| formula | symmetry | theory | remark | result |
|---|---|---|---|---|
| rhombohedral Cu5NiO8 | R-3m | SevenNet-0 (machine-learned potential) | - | cell volume V (hexagonal axes, Z = 3) 431.0 Å³ |
| tetragonal Au2NiSn | P4/mmm | LDA | - | cell volume V (Z = 1) 66.35 Å³ |
| monoclinic Ba2TiO4 | - | r2SCAN+rVV10 | - | cell volume V 489.2 Å³; number of atoms in the cell 28 |
| tetragonal CaScSbS | P4/nmm | r²SCAN | - | cell volume V 194.5 Å³; number of atoms in the cell 8; volume per atom 24.31 Å³ |
| tetragonal K2BaS2 | I4/mmm | r2SCAN0 | - | cell volume V 296.6 Å³; number of atoms in the cell 10 |
| orthorhombic SnBr2 | Pnma | rev-vdW-DF2 | - | cell volume V 371.8 Å³; number of formula units Z 4 |
| trigonal GaAlP2 | P3m1 | GFN1-xTB (tight binding) | - | cell volume V 175.6 Å³; number of formula units Z 2 |
| CsCl-type AlRh | - | GGA-PBEsol | - | cell volume V 26.25 Å³; number of formula units Z 1 |
| rhombohedral Ti2V3Cu | R-3m | GGA-PBEsol | - | cell volume V (hexagonal axes, Z = 3) 252.1 Å³ |
| orthorhombic Ca3Rh2Be2Si4 | Immm | r²SCAN | - | cell volume V 389.0 Å³; number of formula units Z 2 |
| LiCuIn2Se4 | I-4 | r2SCAN+rVV10 | - | cell volume V 398.6 Å³; number of atoms in the cell 16; volume per atom 24.91 Å³ |
| orthorhombic La4Ir3Zn | Pmm2 | r²SCAN | - | cell volume V 197.9 Å³; number of formula units Z 1 |
| monoclinic Ge2STe3 | Cm | rev-vdW-DF2 | - | cell volume V (12 atoms) 399.3 Å³ |
| rhombohedral NaLaTl2I6 | R3 | vdW-DF-C09 | doubtful: it relaxed to a cell whose proportions differ from the given one's by over 8% | cell volume V (hexagonal axes, Z = 3) 1238 Å³ |
| KBaZn4As4 | P4/mmm | r2SCAN+rVV10 | - | cell volume V (Z = 1) 226.7 Å³ |
| orthorhombic YPtGeSi | Cmcm | r²SCAN | - | cell volume V 300.6 Å³; number of formula units Z 4 |
| tetragonal TaMoNi12Ga2 | I4/mmm | r²SCAN | - | cell volume V (Z = 2) 365.9 Å³; volume per atom 11.43 Å³ |
| cryolite-type Na3CrF6 | - | HSE06 | - | cell volume V (Z = 2) 249.4 Å³ |
| monoclinic W3MoS6Te2 | Pm | PET-OMat-S+D3(BJ) (machine-learned potential) | - | cell volume V 234.2 Å³; number of atoms in the cell 12 |
| Na2ScPuSe4 | P2/m | r2SCAN+rVV10 | - | cell volume V (8 atoms) 196.4 Å³; volume per atom 24.55 Å³ |
| ZnO | I4cm | CHGNet 0.3.0 (machine-learned potential) | - | cell volume V (Z = 8) 222.0 Å³ |
| RhCo | P-6m2 | GGA-PBE | - | cell volume V 25.81 Å³; number of formula units Z 1 |
| orthorhombic Y6Cu2In | Immm | r²SCAN | - | cell volume V 961.9 Å³; number of formula units Z 4; volume per atom 26.72 Å³ |
| orthorhombic Ti4In | Immm | SCAN+rVV10 | - | cell volume V (Z = 2) 177.9 Å³ |